DFT results

[DFT (PBEsol)] (0 0 1)-oriented IrNi surface (I41/amd), 11.2 Å film: surface energy σ = 3.28 J m⁻²